Calculated properties

[DFT (PBEsol)] Co2PdPt5 (space group I4/mmm, tetragonal), -1.2% uniaxial strain along [001] (remark: without LO-TO splitting): highest phonon wavenumber at q = 0 (without LO–TO splitting) = 248 1/cm
[PET-OMat-S (machine-learned potential)] Cd7SSe5Te (space group R3m, rhombohedral): formation energy per atom = -0.4 eV/atom
[HSE06 hybrid DFT] AgBr5Cs6 (space group C2/m, monoclinic): computed bandgap energy = 3.1 eV
[r2SCAN meta-GGA] Na2O7Ti3 (space group P2_1/m, monoclinic): average on-site force constant of Na = 41 N/m, average on-site force constant of Ti = 411 N/m, average on-site force constant of O = 216 N/m